DFT results

When RbBa2P5O15 (Pc) is calculated with r²SCANh, the volume of the unit cell is 694.6 Å³ and the number of atoms in the cell is 46. We ran RPBE on PtNiSi2 (Pm) and found that its volume of the unit cell is 226.3 Å³ and its number of formula units Z is 4. We ran r²SCAN+D4 on Si2H5Cl2 (P1) and found that its volume of the unit cell (18 atoms) is 335.9 Å³. We ran r²SCAN+rVV10 on Na2Sr2Th3N6 (R-3m) and found that its volume of the unit cell (hexagonal axes, 39 atoms) is 670.8 Å³. We ran DFT (LDA) on B2CTe (P3m1) and found that its volume of the unit cell (4 atoms) is 48.74 Å³. When pyrochlore Lu2Zr2O7 (Fd-3m) is calculated with DFT-HSE06, the volume of the unit cell is 1124 Å³ and the number of formula units Z is 8. We ran HSE12 on WV2C3 (Cm) and found that its volume of the unit cell (Z = 2) is 113.7 Å³ and its volume per atom is 9.471 Å³. We ran HISS on δ-yttrium dihydride and found that its volume of the unit cell is 139.5 Å³ and its number of formula units Z is 4. We ran CHGNet 0.3.0 (machine-learned potential) on rock-salt tin selenide (Fm-3m) and found that its volume of the unit cell (Z = 4) is 222.7 Å³. We ran PET-MAD-S 1.6+D3(BJ) (machine-learned potential) on B4N3Sb (P-6m2) (remark: doubtful: it relaxed to a cell whose proportions differ from the given one's by over 8%) and found that its volume of the unit cell is 110.5 Å³ and its number of formula units Z is 1. We ran DFT-r2SCAN on Ti5VC4 (C2/m) and found that its volume of the unit cell is 234.2 Å³, its number of formula units Z is 2 and its volume per atom is 11.71 Å³. When Mg4Zn5 (I4/mmm) is calculated with DFT-r2SCAN, the volume of the unit cell (18 atoms) is 310.7 Å³. When KBe2VF8 (R-3) is calculated with r²SCAN+U, the volume of the unit cell (hexagonal axes, Z = 3) is 455.8 Å³. We ran DFT-r2SCAN on RaY2Si2O7F2 (P-1) and found that its volume of the unit cell (28 atoms) is 383.6 Å³. When CuB4O7 (Cmcm) is calculated with DFT-HSE06, the volume of the unit cell (48 atoms) is 356.6 Å³ and the volume per atom is 7.430 Å³. We ran DFT-PBE on face-centered cubic tantalum and found that its volume of the unit cell is 75.29 Å³ and its number of atoms in the cell is 4. We ran DFT-PBEsol on Na2TiTeO6 (R-3) and found that its volume of the unit cell (hexagonal axes) is 331.5 Å³ and its number of formula units Z is 3. We ran r²SCAN+rVV10 on PdSe2 (palladium diselenide) (Pa-3) and found that its volume of the unit cell is 239.6 Å³ and its number of atoms in the cell is 12. When K2NiF4-type calcium orthogermanate (I4/mmm) is calculated with DFT-PBEsol, the volume of the unit cell (14 atoms) is 163.1 Å³. We ran MACE-MPA-0 (machine-learned potential) on LiLa2CuO2Se2 (P-4m2) and found that its volume of the unit cell (Z = 1) is 149.0 Å³. We ran r²SCAN+rVV10 on monoclinic Sr2ScSbO6 and found that its volume of the unit cell (20 atoms) is 258.4 Å³. We ran DFT-r2SCAN on LaPdZn2Si (I4mm) and found that its volume of the unit cell (10 atoms) is 190.0 Å³ and its volume per atom is 19.00 Å³. When HfRuFeGe (F-43m) is calculated with vdW-DF2, the volume of the unit cell (Z = 4) is 247.8 Å³. When FrAgPS3 (C2/m) is calculated with r²SCAN+rVV10, the volume of the unit cell is 687.6 Å³, the number of atoms in the cell is 24 and the volume per atom is 28.65 Å³.